HSE run on Bi₂GeO₅ (space group #36) finished: magnetic moment = 0.00 μB/formula unit
r²SCAN+rVV10 run on Be₂CuTi (space group #225) (remark: the magnetic order is undecided) finished: magnetic moment = 0.00 μB/formula unit
r²SCAN run on Au₃Cs (space group #189) finished: magnetic moment = 0.00 μB/formula unit
SCAN+rVV10 run on TaFe6Ga (space group P4/mmm) (remark: another spin order may be lower) finished: magnetic moment = 12.22 μB/formula unit
r²SCAN+U run on NaNiC₂O₆ (space group #148) finished: magnetic moment = 1.0 μB/formula unit
B3LYP run on Pb7NiTi8O24 (space group Pm) (remark: the magnetic order is undecided) finished: magnetic moment = 2.0 μB/formula unit
r²SCAN run on Mg₆Ba₂Ge₃ (space group #189) finished: magnetic moment = 0.00 μB/formula unit
r²SCAN run on Rh₃Ca₂As₃ (space group #71) finished: magnetic moment = 0.00 μB/formula unit